DFT results

Calculations on V2RhPd (P4/mmm) with r²SCAN yield a bulk modulus K of 195 GPa.
Calculations on pyrochlore Y2V2O7 with r²SCAN yield a bulk modulus K of 211 GPa.
With r2SCAN+rVV10, we obtain for Y4AsTe2S (P2/m, monoclinic) a bulk modulus K of 78 GPa.
With r2SCAN+rVV10, we obtain for Ag2BeSiTe4 (I-4, tetragonal) a bulk modulus K of 53 GPa.
With r²SCAN, we obtain for LiSr2(CN2)I3 (Fd-3m, cubic) a bulk modulus K of 37 GPa.
With r²SCAN, we obtain for Tm2Rh3Ge5 (C2/c, monoclinic) a bulk modulus K of 140 GPa.
Calculations on MgMnVF6 (P4_2nm, tetragonal) with r2SCAN+U yield a bulk modulus K of 102 GPa.
With r²SCAN, we obtain for Ca6Mg5Ag (Cmmm, orthorhombic) a bulk modulus K of 28 GPa.
With r2SCAN+rVV10, we obtain for Cs2Ge2S5 (C2/c, monoclinic) a bulk modulus K of 16 GPa.
With r²SCAN, we obtain for Ca4N2Se (Cmcm, orthorhombic) a bulk modulus K of 68 GPa.
Calculations on TmYO3 (C2, monoclinic) with r²SCAN yield a bulk modulus K of 158 GPa.
With PBEsol, we obtain for NaLiCdO2 (C2/m, monoclinic) a bulk modulus K of 54 GPa.
Calculations on Rb2CoAgH6 (P-3m1, trigonal) with r²SCAN yield a bulk modulus K of 24 GPa.
With PET-MAD-S 1.6 (machine-learned potential), we obtain for CsIF6 (R-3) a bulk modulus K of 14 GPa.
With r²SCAN, we obtain for ScMgIn (P-62m, hexagonal) a bulk modulus K of 62 GPa.
Calculations on Nb3Te (Pm-3n, cubic) with r²SCAN yield a bulk modulus K of 176 GPa.